{"compound": "BaSn3Te4", "space_group": "Cmmm", "system": "free carriers (electrons)", "method": "r2SCAN+SOC", "remark": "The undoped crystal's own electrons and holes change the coefficient by 10 μV/K or more up to 10¹⁸ per cm³ at 600 K and up to 10¹⁹ at 900 K, and the second set's often at heavier doping and lower temperature too. Those values hang on the gap, and on giving electrons and holes the same relaxation time. r2SCAN usually makes a gap too narrow. HSE06 gives these bands a gap of 0.41 eV", "thermoelectric power at 900 K and a carrier density of 1e+18 cm⁻³ [μV K⁻¹]": -97, "thermoelectric power at 900 K and a carrier density of 1e+19 cm⁻³ [μV K⁻¹]": -269, "thermoelectric power at 900 K and a carrier density of 1e+20 cm⁻³ [μV K⁻¹]": -201}